DFT results

Formula, Symmetry, Functional, Result
Sc6Sb2PS3, "C2/m, No. 12", PBEsol, volume of the unit cell 470.8 Å³; number of formula units Z 2
LiRhGa2, Fm-3m, CHGNet 0.3.0 (machine-learned potential), cell volume V 227.6 Å³; number of atoms in the cell 16; volume per atom 14.23 Å³
TbCr4Al8, I4/mmm, r2SCAN, conventional cell volume (26 atoms) 422.0 Å³
B19 IrW, "Pmma, No. 51", PBE, unit cell volume (4 atoms) 60.71 Å³
CoWV2, "P4/mmm, No. 123", r2SCAN, cell volume (4 atoms) 53.36 Å³
TeS2, R-3m, HSE06+D3, "unit cell volume (hexagonal axes, 9 atoms) 211.4 Å³"
Cu2Mg3As4O16, "P1, No. 1", r²SCAN+U, volume of the conventional unit cell 308.0 Å³; number of formula units Z 1
B2 MgSc, Pm-3m, r2SCAN, unit cell volume (2 atoms) 46.57 Å³; volume per atom 23.29 Å³
gray tin (Sn), -, PBE, cell volume V (8 atoms) 298.4 Å³
Au2S3, Fdd2, vdW-DF-C09, conventional cell volume (Z = 8) 800.7 Å³
L12 TaCo3, Pm-3m, rev-vdW-DF2, unit-cell volume (Z = 1) 47.06 Å³
MoW2Si6, "C222, No. 21", LDA, volume of the conventional unit cell (18 atoms) 235.6 Å³
CuPt-ordered In2AsSb, -, LDA, "cell volume V (hexagonal axes, 12 atoms) 368.4 Å³; volume per atom 30.70 Å³"
Al4Au4YSr3, "Pm, No. 6", r2SCAN, volume of the unit cell (12 atoms) 274.2 Å³
Al2Ni7Ba3, "R-3m, No. 166", r2SCAN, unit-cell volume (hexagonal axes) 675.7 Å³; number of atoms in the cell 36
DyLi5S4, "R3m, No. 160", r2SCAN, cell volume (hexagonal axes) 546.9 Å³; number of atoms in the cell 30
MgS, "P4/nmm, No. 129", r²SCAN+D3(BJ), volume of the unit cell 80.37 Å³; number of formula units Z 2; volume per atom 20.09 Å³
kagome metal Bi5Ti3Cs, -, AM05, conventional cell volume (Z = 1) 279.4 Å³; volume per atom 31.05 Å³
In2Ni3Ge, "P6/mmm, No. 191", PBEsol, unit-cell volume (Z = 1) 94.96 Å³
HfTaS2Se2, "P3m1, No. 156", PBE+D3(BJ), cell volume 128.0 Å³; number of atoms in the cell 6; volume per atom 21.33 Å³
HfTiVN3, P3m1, WC, volume of the conventional unit cell 59.19 Å³; number of atoms in the cell 6
PaScCl6, "C2/m, No. 12", r²SCAN+rVV10, cell volume V (Z = 2) 436.8 Å³
Hg24Eu4Lu, "I-43m, No. 217", PBE+U, unit cell volume 1564 Å³; number of atoms in the cell 58
realgar (As4S4), P21/c, r²SCAN+rVV10, unit-cell volume 800.6 Å³; number of atoms in the cell 32
YPd2BeSi, I4mm, r2SCAN, unit cell volume 160.5 Å³; number of formula units Z 2
Sn3HfO8, "P422, No. 89", HSE06, volume of the conventional unit cell (12 atoms) 132.2 Å³
pyrite-type GeN2, "Pa-3, No. 205", r2SCAN, unit-cell volume 102.7 Å³; number of formula units Z 4; volume per atom 8.559 Å³
Hg2Sn2S3Te, "R3m, No. 160", PBEsol, "cell volume (hexagonal axes, 24 atoms) 732.9 Å³; volume per atom 30.54 Å³"
AgSrBaSbO6, "I-4, No. 82", r2SCAN, cell volume (Z = 2) 280.6 Å³
Pb3Ge7, "R3m, No. 160", PET-OMAD-S (machine-learned potential), "unit cell volume (hexagonal axes, 30 atoms) 814.3 Å³; volume per atom 27.14 Å³"
TiHf3S8, "P2/m, No. 10", r²SCAN+D3(BJ), conventional cell volume 257.1 Å³; number of atoms in the cell 12; volume per atom 21.43 Å³
Bi2Sr3, "P-3m1, No. 164", PBEsol, cell volume V 195.9 Å³; number of formula units Z 1